Simulation summary

compound & space group & method & remark & result \\
\hline
tetragonal Ca$_4$ReN$_5$ & I4 & r2SCAN meta-GGA & - & energy above the convex hull 0.0 meV/atom; cohesive energy 5.02 eV/atom; theoretical density 5.00 g/cc; SOC-corrected formation energy -1.029 eV/atom \\
monoclinic PmTb$_3$N$_4$ & P2/c & r2SCAN meta-GGA & 4f levels left out & energy above the convex hull 10 meV/atom; theoretical density 9.16 g/cc \\